First-principles data

Within r²SCAN, Hf2AuAl2 (space group P4/mbm) is found to have a field gradient Vzz (Hf) of -22.1 ×10²¹ V/m², a quadrupole coupling size (Hf) of 1801 MHz, a highest NQR line (Hf) of 386 MHz, a field gradient Vzz (Al) of -1.48 ×10²¹ V/m² and a field gradient's asymmetry (Al) of 0.16.
Within r²SCAN, NiCN2 (space group P63/mmc) is found to have a field gradient Vzz (N) of 1.15 ×10²¹ V/m², a field gradient's asymmetry (N) of 0.00, a quadrupole coupling size (N) of 0.568 MHz and a highest NQR line (N) of 0.426 MHz.
Within r²SCAN, barium zinc pyrophosphate (space group P-1, no. 2) is found to have a field gradient Vzz (Ba) of -7.16 ×10²¹ V/m², a field gradient's asymmetry (Ba) of 0.75, a quadrupole coupling size (Ba) of 40.8 MHz, a highest NQR line (Ba) of 22.3 MHz, a field gradient Vzz (Zn) of 5.55 ×10²¹ V/m² and a field gradient's asymmetry (Zn) of 0.87.
Within r²SCAN, CaIrSn (space group P4/nmm) is found to have a field gradient Vzz (Ca) of -0.70 ×10²¹ V/m², a field gradient's asymmetry (Ca) of 0.00, a quadrupole coupling size (Ca) of 0.693 MHz, a highest NQR line (Ca) of 0.149 MHz, a field gradient Vzz (Sn) of -3.98 ×10²¹ V/m² and a field gradient's asymmetry (Sn) of 0.00.
Within r²SCAN, Ca2NiRh2 (space group Immm) is found to have a field gradient Vzz (Ca) of -2.82 ×10²¹ V/m², a field gradient's asymmetry (Ca) of 0.46, a quadrupole coupling size (Ca) of 2.78 MHz, a highest NQR line (Ca) of 0.583 MHz, a field gradient Vzz (Ni) of -3.72 ×10²¹ V/m² and a field gradient's asymmetry (Ni) of 0.66.
yttrium fluoride (space group Pm-3m, no. 221) was studied in r²SCAN, where its field gradient Vzz (Y) equals 0.00 ×10²¹ V/m², its field gradient Vzz (F) equals 3.40 ×10²¹ V/m² and its field gradient's asymmetry (F) equals 0.00.
Within r2SCAN+rVV10, C4H6CuN8 (space group P21/c) is found to have a field gradient Vzz (Cu) of -9.39 ×10²¹ V/m², a field gradient's asymmetry (Cu) of 0.16, a quadrupole coupling size (Cu) of 49.9 MHz and a highest NQR line (Cu) of 25.1 MHz.
Within r2SCAN+U, Pr3Mn2Sb3O14 (space group R-3m, no. 166) is found to have a field gradient Vzz (Sb) of -15.5 ×10²¹ V/m², a field gradient's asymmetry (Sb) of 0.03, a quadrupole coupling size (Sb) of 204 MHz and a highest NQR line (Sb) of 61.2 MHz.
rubidium niobium nickel sulfide (Rb2NbNiS4) (space group Fddd, no. 70) was studied in r2SCAN+rVV10, where its field gradient Vzz (S) equals 5.51 ×10²¹ V/m², its field gradient's asymmetry (S) equals 0.21, its quadrupole coupling size (S) equals 9.25 MHz and its highest NQR line (S) equals 4.66 MHz.
actinium iron rhodium oxide (Ac2FeRhO6) (space group P21/c, no. 14) was studied in r2SCAN+U, where its field gradient Vzz (Fe) equals 0.36 ×10²¹ V/m², its field gradient's asymmetry (Fe) equals 0.34, its field gradient Vzz (Rh) equals -0.36 ×10²¹ V/m², its field gradient's asymmetry (Rh) equals 0.41, its field gradient Vzz (Ac) equals -18.5 ×10²¹ V/m² and its field gradient's asymmetry (Ac) equals 0.13.
LiGeF5 (space group C2/c, no. 15) was studied in r²SCAN, where its field gradient Vzz (Li) equals -0.097 ×10²¹ V/m², its field gradient's asymmetry (Li) equals 0.08, its quadrupole coupling size (Li) equals 0.094 MHz, its highest NQR line (Li) equals 0.047 MHz, its field gradient Vzz (Ge) equals 13.6 ×10²¹ V/m² and its field gradient's asymmetry (Ge) equals 0.01.
Within r2SCAN+U, rubidium cerium tin chloride (RbCeSn2Cl8) (space group C2/m, no. 12) is found to have a field gradient Vzz (Rb) of -3.63 ×10²¹ V/m², a field gradient's asymmetry (Rb) of 0.38, a quadrupole coupling size (Rb) of 11.7 MHz, a highest NQR line (Rb) of 5.99 MHz, a field gradient Vzz (Sn) of -16.0 ×10²¹ V/m² and a field gradient's asymmetry (Sn) of 0.20.
Within r²SCAN, the Ba-Rh-Au compound Ba5RhAu2 (space group C2/c, no. 15) is found to have a field gradient Vzz (Rh) of 2.58 ×10²¹ V/m² and a field gradient's asymmetry (Rh) of 0.71.
copper nickel aluminum fluoride (CuNiAlF6) (space group P-31c, no. 163) was studied in r2SCAN+U, where its field gradient Vzz (F) equals -7.77 ×10²¹ V/m² and its field gradient's asymmetry (F) equals 0.28.
FePaSi2O8 (space group I-4m2, no. 119) was studied in r2SCAN+U, where its field gradient Vzz (Fe) equals 2.51 ×10²¹ V/m² and its field gradient's asymmetry (Fe) equals 0.01.
Sr2Pd4GeBi3 (space group P-4m2, no. 115) was studied in r²SCAN, where its field gradient Vzz (Sr) equals -0.55 ×10²¹ V/m², its field gradient's asymmetry (Sr) equals 0.45, its quadrupole coupling size (Sr) equals 4.05 MHz, its highest NQR line (Sr) equals 0.663 MHz, its field gradient Vzz (Ge) equals -7.73 ×10²¹ V/m² and its field gradient's asymmetry (Ge) equals 0.00.
Within r²SCAN, Fe3Si (space group Pm-3n) is found to have a field gradient Vzz (Fe) of -6.49 ×10²¹ V/m², a field gradient's asymmetry (Fe) of 0.00 and a field gradient Vzz (Si) of 0.00 ×10²¹ V/m².
Hf5O2 (space group C2/c) was studied in r²SCAN, where its field gradient Vzz (O) equals 0.75 ×10²¹ V/m², its field gradient's asymmetry (O) equals 0.78, its quadrupole coupling size (O) equals 0.467 MHz and its highest NQR line (O) equals 0.128 MHz.
Within r2SCAN+rVV10, C10H8Cu2N8 (space group P21/c, no. 14) is found to have a field gradient Vzz (Cu) of 6.01 ×10²¹ V/m², a field gradient's asymmetry (Cu) of 0.99, a quadrupole coupling size (Cu) of 32.0 MHz and a highest NQR line (Cu) of 18.4 MHz.
the Sc-Hf-Pd compound ScHf2Pd9 (space group P4/mmm, no. 123) was studied in r²SCAN, where its field gradient Vzz (Sc) equals 0.23 ×10²¹ V/m², its field gradient's asymmetry (Sc) equals 0.00, its quadrupole coupling size (Sc) equals 1.21 MHz and its highest NQR line (Sc) equals 0.260 MHz.
yttrium iron silicide (YFe3Si2) (space group P6/mmm, no. 191) was studied in r²SCAN, where its field gradient Vzz (Y) equals 0.02 ×10²¹ V/m², its field gradient Vzz (Fe) equals -1.81 ×10²¹ V/m², its field gradient's asymmetry (Fe) equals 0.78, its field gradient Vzz (Si) equals -4.57 ×10²¹ V/m² and its field gradient's asymmetry (Si) equals 0.00.
Within r2SCAN+rVV10, Tl2HgGeTe4 (space group I-42m, no. 121) is found to have a field gradient Vzz (Tl) of -8.05 ×10²¹ V/m², a field gradient Vzz (Ge) of 0.26 ×10²¹ V/m², a field gradient's asymmetry (Ge) of 0.00, a quadrupole coupling size (Ge) of 1.21 MHz and a highest NQR line (Ge) of 0.202 MHz.
Within r²SCAN, the Ti-Rh-Au compound Ti2Rh2Au (space group P4/mbm, no. 127) is found to have a field gradient Vzz (Ti) of 3.60 ×10²¹ V/m², a field gradient's asymmetry (Ti) of 0.39, a quadrupole coupling size (Ti) of 21.5 MHz, a highest NQR line (Ti) of 4.54 MHz, a field gradient Vzz (Rh) of -3.90 ×10²¹ V/m² and a field gradient's asymmetry (Rh) of 0.77.
Within r2SCAN+rVV10, Rb3Pb2PuS6 (space group C2/m) is found to have a field gradient Vzz (Pb) of -0.95 ×10²¹ V/m² and a field gradient's asymmetry (Pb) of 0.05.
Within r²SCAN, TlAgRhF6 (space group P312) is found to have a field gradient Vzz (Tl) of -1.25 ×10²¹ V/m², a field gradient's asymmetry (Tl) of 0.57, a field gradient Vzz (Ag) of 2.91 ×10²¹ V/m², a field gradient's asymmetry (Ag) of 0.59, a field gradient Vzz (Rh) of -19.1 ×10²¹ V/m² and a field gradient's asymmetry (Rh) of 0.03.
Within r²SCAN, CdInO(AsO4) (space group C2/c, no. 15) is found to have a field gradient Vzz (As) of 2.38 ×10²¹ V/m², a field gradient's asymmetry (As) of 0.92, a quadrupole coupling size (As) of 17.9 MHz and a highest NQR line (As) of 10.1 MHz.
Within r2SCAN+rVV10, C4H5EuN2O7S (space group P21/c, no. 14) is found to have a field gradient Vzz (S) of 2.02 ×10²¹ V/m², a field gradient's asymmetry (S) of 0.90, a quadrupole coupling size (S) of 3.38 MHz and a highest NQR line (S) of 1.91 MHz.
Within r²SCAN, calcium lutetium copper selenide (CaLuCuSe3) (space group Cmcm, no. 63) is found to have a field gradient Vzz (Ca) of -1.34 ×10²¹ V/m², a field gradient's asymmetry (Ca) of 0.71, a quadrupole coupling size (Ca) of 1.32 MHz, a highest NQR line (Ca) of 0.268 MHz, a field gradient Vzz (Lu) of 4.35 ×10²¹ V/m² and a field gradient's asymmetry (Lu) of 0.12.
palladium rhodium telluride (Pd5RhTe12) (space group C2/m, no. 12) was studied in r2SCAN+rVV10, where its field gradient Vzz (Rh) equals 3.54 ×10²¹ V/m² and its field gradient's asymmetry (Rh) equals 0.03.
titanium vanadium silicide (Ti2VSi2) (space group P4/mbm, no. 127) was studied in r²SCAN, where its field gradient Vzz (Ti) equals -1.22 ×10²¹ V/m², its field gradient's asymmetry (Ti) equals 0.99, its quadrupole coupling size (Ti) equals 7.26 MHz, its highest NQR line (Ti) equals 1.39 MHz, its field gradient Vzz (V) equals 1.49 ×10²¹ V/m² and its field gradient's asymmetry (V) equals 0.04.
Within r²SCAN, calcium gallium silicide (Ca2Ga3Si) (space group Pmm2, no. 25) is found to have a field gradient Vzz (Si) of 0.92 ×10²¹ V/m² and a field gradient's asymmetry (Si) of 0.35.
Within r²SCAN, the Yb-Ag compound Yb3Ag2 (space group P4/mbm, no. 127) is found to have a field gradient Vzz (Ag) of -3.50 ×10²¹ V/m² and a field gradient's asymmetry (Ag) of 0.64.